DFT results

copper tantalum oxide Cu$_9$Ta$_{16}$O$_{48}$ [Fmmm]
functional: r²SCAN+U
E$_f$: -2.63 eV atom⁻¹

beta-FeNaO$_2$
functional: r²SCAN+D3
E$_f$: -1.81 eV atom⁻¹
expt.: formation enthalpy = -698.3 kJ/mol (orthorhombic, 298 K)

intermetallic MnPd$_6$Al$_5$ [Cmmm]
functional: r2SCAN
E$_f$: -0.84 eV atom⁻¹

AgSSeTl [I2$_1$2$_1$2$_1$]
functional: MACE-MPA-0 (machine-learned potential)
E$_f$: -0.18 eV atom⁻¹

intermetallic LaAuBi$_2$ [P4/nmm]
functional: optB86b-vdW
E$_f$: -0.68 eV atom⁻¹

ordered HgSe$_{0.25}$S$_{0.75}$ [Pmn2$_1$]
functional: HSEsol
E$_f$: -0.28 eV atom⁻¹

ordered W$_{0.75}$Mo$_{0.25}$S$_2$ [Pmm2]
functional: LDA
E$_f$: -1.04 eV atom⁻¹

Sr2Mg3In4 [Cmce]
functional: r2SCAN
E$_f$: -0.35 eV atom⁻¹

intermetallic Sr$_2$Pt$_3$CuGa$_4$ [P$\bar{4}$m2]
functional: r2SCAN
E$_f$: -0.80 eV atom⁻¹

rubidium tantalum chloride RbTaCl$_6$ [C2/m]
functional: r2SCAN
E$_f$: -1.80 eV atom⁻¹
expt.: RbTaCl6 (phase not stated): formation enthalpy = -1363.9 kJ/mol (single crystal, 298 K)

Ir2Ni2GeSi [P4mm]
functional: LDA
remark: doubtful: it includes the strain energy of another functional's geometry
E$_f$: -0.34 eV atom⁻¹

TiZr2MoN4 [P3m1]
functional: BLYP
remark: doubtful: it includes the strain energy of another functional's geometry
E$_f$: -0.99 eV atom⁻¹

titanium niobium carbide TiNbC [P3m1], ordering with P3m1 symmetry, 25% of pairs unlike
functional: PET-OMat-S (machine-learned potential)
E$_f$: -0.57 eV atom⁻¹

lanthanum nickel palladium oxide La$_2$NiPdO$_6$ [C2/m]
functional: r²SCAN+U
E$_f$: -2.42 eV atom⁻¹

La2Pd3Al5 [Ibam]
functional: r2SCAN
E$_f$: -0.82 eV atom⁻¹

CCeCo$_2$EuGe$_2$ [Cm]
functional: r2SCAN
E$_f$: -0.51 eV atom⁻¹

barium lead chromium oxide BaPbCr$_2$O$_8$ [C2/m]
functional: r2SCAN
E$_f$: -2.12 eV atom⁻¹

BrCdF$_{15}$Pd$_7$ [P1]
functional: r²SCAN0
E$_f$: -1.67 eV atom⁻¹

Ba$_4$BiSbTe [I2$_1$2$_1$2$_1$]
functional: optB86b-vdW
E$_f$: -1.33 eV atom⁻¹

manganese nitride MnN [P4/mmm]
functional: r²SCAN+U
E$_f$: -0.26 eV atom⁻¹

AuCl3 [P21/c]
functional: MACE-MPA-0 (machine-learned potential)
remark: doubtful: it includes the strain energy of another functional's geometry
E$_f$: -0.37 eV atom⁻¹
expt.: formation enthalpy = -118 kJ/mol (298 K)

ordered CdS$_{0.4}$Se$_{0.6}$ [I4/mmm]
functional: r2SCAN
E$_f$: -0.66 eV atom⁻¹

Ga$_3$Se$_2$Te$_2$ [C2/m]
functional: r2SCAN
E$_f$: -0.34 eV atom⁻¹

zirconium cobalt arsenide Zr$_2$CoAs$_4$ [P$\bar{4}$m2]
functional: PET-OMat-S (machine-learned potential)
E$_f$: -0.72 eV atom⁻¹

Mg2Zn3Al [R-3m]
functional: r2SCAN
E$_f$: -0.10 eV atom⁻¹

barium tantalum oxide BaTa$_2$O$_6$ [P4/mmm]
functional: HSE06
E$_f$: -3.06 eV atom⁻¹

Rb2CuNiCl6 [P-3m1]
functional: TM
remark: doubtful: it includes the strain energy of another functional's geometry
E$_f$: -1.30 eV atom⁻¹

tantalum carbide Ta$_3$C$_2$ [R3m]
functional: r2SCAN
E$_f$: -0.60 eV atom⁻¹

MnRb₂CsH₆ [Fm3̄m, #225]
functional: r2SCAN
E$_f$: -0.17 eV atom⁻¹

Bi$_{14}$CsNi$_{14}$Te$_4$Y$_{16}$ [Pm]
functional: r²SCAN+rVV10
E$_f$: -0.88 eV atom⁻¹

intermetallic Cu$_3$RhAl$_4$ [Im$\bar{3}$m]
functional: r²SCAN+rVV10
remark: doubtful: it includes the strain energy of another functional's geometry
E$_f$: -0.47 eV atom⁻¹

intermetallic Ba$_2$Ca$_2$ZnCu [Amm2]
functional: LDA
remark: doubtful: it includes the strain energy of another functional's geometry
E$_f$: -0.08 eV atom⁻¹